{"compound": "monoclinic Eu2TmTaO6", "space_group": "C2/m, #12", "method": "DFT (r2SCAN)", "μ_Eu (excl. Tm 4f moments) [Bohr magnetons]": 6.70, "μ_Ta (excl. Tm 4f moments) [Bohr magnetons]": 0.04}